Ba(110) on KBr(110) (rock salt structure) | r2SCAN+rVV10 (remark: this method failed a lab check: a work of adhesion's change between two substrates) | W_sep 0.360 J/m2 | work of adhesion (capped at twice the metal surface energy) 0.356 J/m2 | wetting angle 96.2 deg
half-Heusler NbFeSb(100)/cubic Si(100) | r2SCAN+rVV10 | W_sep 2.57 J/m2 | shortest nearest-neighbor distance across the interface 2.15 Å | dipole-induced potential shift at the interface -0.809 eV
I-43m Li3NbO4(110) on Pnma CaZrO3(001) | r2SCAN+rVV10 | W_sep 0.99 J/m2 | shortest nearest-neighbor distance across the interface 1.85 Å | dipole-induced potential shift at the interface -0.74 eV
Ag(111) on a TiSi2(010) (C49 structure) substrate | r2SCAN+rVV10 | W_sep 2.29 J/m2 | work of adhesion (capped at twice the metal surface energy) 2.29 J/m2 | wetting angle 32 deg | metal–substrate distance 2.10 Å
orthorhombic BeSiN2(010)/rhombohedral RbLaSe2(0001) | r2SCAN+rVV10 | W_sep 0.19 J/m2 | shortest nearest-neighbor distance across the interface 3.16 Å | dipole-induced potential shift at the interface 0.59 eV
cubic SrPd2(110)/cubic CeO2(110) | r2SCAN+rVV10 (remark: this method failed a lab check: work of separation) | W_sep 1.87 J/m2
cubic GaSb(110)/orthorhombic InS(010) | r2SCAN+rVV10 | W_sep 0.86 J/m2 | shortest nearest-neighbor distance across the interface 2.34 Å | dipole-induced potential shift at the interface -1.14 eV
cubic PbS(111)/rhombohedral TlBiS2(0001), coincidence cell 2 | r2SCAN+rVV10 | W_sep 0.805 J/m2 | shortest nearest-neighbor distance across the interface 3.02 Å | dipole-induced potential shift at the interface -0.0667 eV
R-3 MnTiO3(10-14) on R-3 BaSnF6(01-12) | r2SCAN+rVV10 | W_sep 1.15 J/m2 | shortest nearest-neighbor distance across the interface 2.02 Å | dipole-induced potential shift at the interface -0.340 eV
double-layer MoS2 | r2SCAN+rVV10 (remark: this method failed a lab check: work of separation) | work of separation W_sep 0.346 J/m2
P-421c Pd4Se(110) on P42/mnm TaO2(100) | r2SCAN+rVV10 | W_sep 1.57 J/m2 | shortest nearest-neighbor distance across the interface 2.11 Å | interfacial contact potential 0.34 eV
P63/mmc Ru(10-11) on I4/mmm TiAl3(112) | r2SCAN+rVV10 | W_sep 5.46 J/m2 | shortest nearest-neighbor distance across the interface 2.49 Å | interfacial contact potential 0.805 eV
Fm-3m Pb(100) on P4/mbm Hf3Ge2(100) | r2SCAN+rVV10 | W_sep 2.23 J/m2 | shortest nearest-neighbor distance across the interface 2.87 Å | interfacial contact potential 0.42 eV
Fm-3m PbF2(111) on Pnma SnSe(100) | r2SCAN+rVV10 | W_sep 0.322 J/m2 | shortest nearest-neighbor distance across the interface 2.72 Å | dipole-induced potential shift at the interface 0.0565 eV
pyrite CoS2(100)/orthorhombic Na3AgO2(001) | r2SCAN+rVV10 (remark: this method failed a lab check: work of separation) | W_sep 0.453 J/m2
P21/c La2SiO5(010) on Fdd2 Au2O3(100) | r2SCAN+rVV10 | W_sep 1.58 J/m2 | shortest nearest-neighbor distance across the interface 1.95 Å | dipole-induced potential shift at the interface -0.750 eV
Ni(001) on a MoN(0001) (δ-MoN structure) substrate | r2SCAN+rVV10 | W_sep 3.91 J/m2 | work of adhesion (capped at twice the metal surface energy) 3.91 J/m2 | wetting angle 70 deg | metal–substrate distance 1.17 Å
t-HfO2(101)/trigonal SrZn2P2(0001) | r2SCAN+rVV10 | W_sep 0.78 J/m2 | shortest nearest-neighbor distance across the interface 2.04 Å | dipole-induced potential shift at the interface -0.47 eV
cubic KCl(100)/cubic GeTe(100) | r2SCAN+rVV10 | W_sep 0.300 J/m2 | shortest nearest-neighbor distance across the interface 3.51 Å | dipole-induced potential shift at the interface -0.634 eV
rhombohedral GeSb2Te4(0001)/orthorhombic SrV2O6(100) | r2SCAN+rVV10 | W_sep 0.19 J/m2 | shortest nearest-neighbor distance across the interface 2.85 Å | dipole-induced potential shift at the interface -1.70 eV
R-3c Ga2O3(01-12) on P-31m BaSb2O6(10-11) | r2SCAN+rVV10 | W_sep 1.52 J/m2 | shortest nearest-neighbor distance across the interface 1.87 Å | dipole-induced potential shift at the interface -0.102 eV
cubic NiMnSb(111)/hexagonal YCu5(0001) | r2SCAN+rVV10 | W_sep 2.65 J/m2 | shortest nearest-neighbor distance across the interface 2.55 Å | interfacial contact potential -0.75 eV
Fm-3m TiN(100) on Pm-3m NbO(100), fit 2 | r2SCAN+rVV10 | W_sep 2.31 J/m2 | shortest nearest-neighbor distance across the interface 2.16 Å | interfacial contact potential -0.204 eV
3C-Ag(100)/hexagonal LaZn5(10-10) | r2SCAN+rVV10 | W_sep 2.08 J/m2 | shortest nearest-neighbor distance across the interface 2.45 Å | interfacial contact potential 0.177 eV
hexagonal GdInO3(11-20)/orthorhombic BaPdS2(110) | r2SCAN+rVV10 | W_sep 0.63 J/m2 | shortest nearest-neighbor distance across the interface 2.50 Å | dipole-induced potential shift at the interface 0.51 eV
orthorhombic Cu2GeTe3(010)/cubic Laves phase MgCu2(110) | r2SCAN+rVV10 | W_sep 1.59 J/m2 | shortest nearest-neighbor distance across the interface 2.39 Å | interfacial contact potential 0.49 eV
Pnma SrGd2O4(100) on P63/mmc MoSe2(0001) | r2SCAN+rVV10 | W_sep 0.406 J/m2 | shortest nearest-neighbor distance across the interface 3.21 Å | dipole-induced potential shift at the interface -0.528 eV
NaCl-type KH(100)/tetragonal GeO2(100) | r2SCAN+rVV10 | W_sep 0.29 J/m2 | shortest nearest-neighbor distance across the interface 3.01 Å | dipole-induced potential shift at the interface -1.57 eV
ζ-Fe2N-type W2C(111)/cubic Ca3SnO(110) | r2SCAN+rVV10 (remark: this method failed a lab check: work of separation) | W_sep 2.14 J/m2
B2 ThTe(110)/hexagonal Ti(0001) | r2SCAN+rVV10 | W_sep 2.72 J/m2 | shortest nearest-neighbor distance across the interface 2.77 Å | interfacial contact potential -2.06 eV
Pd(001) on a TiSi-terminated Ti5Si3(10−11) (Mn5Si3 structure) substrate | r2SCAN+rVV10 (remark: this method failed its lab check) | W_sep 4.70 J/m2 | work of adhesion (capped at twice the metal surface energy) 4.20 J/m2 | wetting angle 0 deg
Fe(110) on a Sr-terminated SrHfO3(101) (orthorhombic perovskite structure) substrate | r2SCAN+rVV10 (remark: this method failed a lab check: a work of adhesion's change between two substrates) | W_sep 1.54 J/m2 | work of adhesion (capped at twice the metal surface energy) 1.54 J/m2 | wetting angle 117 deg